Computed values

Task: estimate the rev-vdW-DF2 result for B2SeS in P3m1.
Answer: interlayer slip barrier (harder-to-shear interface if there are two) 1.22 meV/Å²